Within PBEsol, Sn5Ge11 (P3m1) is found to have a volume of the unit cell of 421.3 Å³ and a number of formula units Z of 1.
trigonal BiMn₂O₆ (P3̄1m, No. 162) was studied in r2SCAN, where its volume of the conventional unit cell (Z = 2) equals 199.6 Å³.
Within PBEsol, cubic Sr₃MgO₄ (Pm3̄m, No. 221) is found to have a volume of the unit cell (Z = 1) of 123.2 Å³.
Within r2SCAN, monoclinic BaGaPaO₅ (C2/c, No. 15) is found to have a volume of the unit cell (Z = 4) of 532.5 Å³.